Computed values

vdW-DF-cx run on CsKH2I4 (I422) finished: lowest zone-center optical phonon frequency (negative if imaginary) = 14.71 1/cm
DFT-LDA run on B2 cobalt monoaluminide, +1.5% shear deformation between [001] and [110] finished: lowest zone-center optical phonon frequency (negative if imaginary) = 340.4 1/cm
vdW-DF-cx run on nitrate of soda (R32, rhombohedral) finished: lowest zone-center optical phonon frequency (negative if imaginary) = -52.71 1/cm
rVV10 run on Bi3SbS4Br4 (P1, triclinic), -1.2% biaxial strain parallel to (100) finished: lowest zone-center optical phonon frequency (negative if imaginary) = 32.20 1/cm
GGA-PBEsol run on LiHg2TlTe2Se2 (C2, monoclinic) finished: lowest zone-center optical phonon frequency (negative if imaginary) = 24.01 1/cm
PET-OMat-S (machine-learned potential) run on Rb2WOCl5 (I4mm), +0.75% uniaxial strain along [001] finished: lowest zone-center optical phonon frequency (negative if imaginary) = -32.67 1/cm
r²SCAN+D3(BJ) run on VOCl2Br (C2/m, monoclinic) finished: lowest zone-center optical phonon frequency (negative if imaginary) = -427.2 1/cm
HSE run on Ga2AlBP4 (P-42m, tetragonal), fixed Ga2AlBAs4 cell finished: lowest zone-center optical phonon frequency (negative if imaginary) = 118.8 1/cm
GGA-PBEsol run on Ga3PSb2 (I-4m2), at 1.5 GPa finished: lowest zone-center optical phonon frequency (negative if imaginary) = 44.95 1/cm, isotropic average of the lattice thermal conductivity tensor at 300 K = 16.43 W m-1 K-1, lattice thermal conductivity perpendicular to the c axis at 300 K = 17.91 W m-1 K-1, orientation-averaged phonon thermal conductivity at 300 K for isotopically pure material = 16.76 W m-1 K-1
r²SCAN run on Al3As2Sb (Imm2), +4.5% biaxial strain in the (010) plane finished: lowest zone-center optical phonon frequency (negative if imaginary) = 84.61 1/cm, isotropic average of the lattice thermal conductivity tensor at 300 K = 34.94 W m-1 K-1, orientation-averaged phonon thermal conductivity at 300 K for isotopically pure material = 35.79 W m-1 K-1
GGA-PBEsol run on Cs3H2F (Immm, orthorhombic) finished: lowest zone-center optical phonon frequency (negative if imaginary) = 38.21 1/cm, direction-averaged optical dielectric constant = 2.989, static refractive index n(0) averaged over directions = 1.729
r²SCAN run on tin(IV) selenide (I-42d, tetragonal), -4.5% axial strain along [110] at fixed cross-section finished: lowest zone-center optical phonon frequency (negative if imaginary) = 43.13 1/cm
r²SCAN run on NiAlGe (F-43m, cubic), at 16 GPa finished: lowest zone-center optical phonon frequency (negative if imaginary) = 256.9 1/cm
DFT-LDA run on Be4Se3O (P-43m, cubic), under uniaxial strain of +1% in the [110] direction finished: lowest zone-center optical phonon frequency (negative if imaginary) = 146.0 1/cm, direction-averaged optical dielectric constant = 6.158, static refractive index n(0) averaged over directions = 2.482
GGA-PBEsol run on InGa2P2As (I-4m2, tetragonal), at 1.5 GPa finished: lowest zone-center optical phonon frequency (negative if imaginary) = 68.02 1/cm, isotropic average of the lattice thermal conductivity tensor at 300 K = 33.01 W m-1 K-1, lattice thermal conductivity perpendicular to the c axis at 300 K = 35.55 W m-1 K-1, orientation-averaged phonon thermal conductivity at 300 K for isotopically pure material = 33.52 W m-1 K-1
HSE06+D3(BJ) run on ordered AuBr0.5I0.5 (P-421m, tetragonal), +1% axial strain along [110] at fixed cross-section finished: lowest zone-center optical phonon frequency (negative if imaginary) = 23.14 1/cm